monoclinic SrP$_2$ (P2$_1$/c), point defect N$_{P}$, 4e site at (0.29, 0.63, 0.93), most favorable growth conditions for the defect; r2SCAN with HSE06 band edges; formation energy ΔE$_f$ with the Fermi level at the center of the bandgap: 1.56 eV
monoclinic HfO$_2$ (P2$_1$/c), Mg$_{Hf}$–Ca$_{Hf}$ complex; HSE06 (remark: the host may rearrange around Ca_Hf–Mg_Hf(-2)); magnetic moment (q = -2): 0 Bohr magnetons
monoclinic AgAs$_2$ (P2$_1$/c), p-type transport; HSE06 + spin-orbit coupling; 600 K Seebeck coefficient when doped to 1e+18 carriers per cubic centimeter: 614 uV/K; 600 K Seebeck coefficient when doped to 1e+19 carriers per cubic centimeter: 419 uV/K; 600 K Seebeck coefficient when doped to 1e+20 carriers per cubic centimeter: 244 uV/K; 600 K Seebeck coefficient when doped to 1e+21 carriers per cubic centimeter: 97 uV/K
monoclinic Rb$_2$KNa$_3$F$_6$ (C2); PET-MAD-S 1.6 (machine-learned potential); E$_f$: -2.89 eV atom⁻¹
Cmcm TiSi$_2$(021)/C2/c SrAl$_4$O$_7$(110); r2SCAN+rVV10 (remark: this method failed a lab check: work of separation); interfacial work of separation: 1.38 J/m2
orthorhombic Tl$_2$PtS$_2$ (Pbam); HSE06; calculated E$_g$: 0.49 eV
SeF (P1); r2SCAN+rVV10; K/G: 2.01; v$_l$: 2.31 km/s; transverse speed of sound: 1.26 km/s; v$_m$: 1.41 km/s; T$_D$: 153 K; minimum phonon thermal conductivity: 0.36 W/(m K)
rhombohedral Zr$_5$C$_4$N (R-3m); r²SCAN; electron–phonon mass-enhancement parameter λ: 0.37; Σλ_ν/λ for the three lowest phonon branches (ν = 1–3): 8 %; T$_c$: 0.37 K; superconducting Tc from anisotropic theory: 0.39 K; McMillan superconducting critical temperature: 0.45 K; superconducting transition temperature from the Allen–Dynes formula: 0.46 K
amorphous Ge29Sn12Si9Te50; r2SCAN+rVV10 (remark: a learned potential made the glass); harmonic lattice specific heat C$_V$ at 100 K: 0.186 J g⁻¹ K⁻¹; harmonic lattice specific heat C$_V$ at 150 K: 0.212 J g⁻¹ K⁻¹; harmonic lattice specific heat C$_V$ at 200 K: 0.224 J g⁻¹ K⁻¹; harmonic lattice specific heat C$_V$ at 250 K: 0.231 J g⁻¹ K⁻¹; harmonic lattice specific heat C$_V$ at 300 K: 0.235 J g⁻¹ K⁻¹; harmonic lattice specific heat C$_V$ at 400 K: 0.239 J g⁻¹ K⁻¹
orthorhombic EuCdGeSe$_4$ (Ama2); LAK; E$_f$: -1.00 eV atom⁻¹
Fe2Co3Si (Cmmm), (131) surface; r²SCAN; electron work function: 4.82 eV
monoclinic IrSnTe (P2$_1$/c); sX-LDA; calculated smallest valence-to-conduction band gap at the same k-point: 0.650 eV; median of the energy distribution of optical transitions: 2.737 eV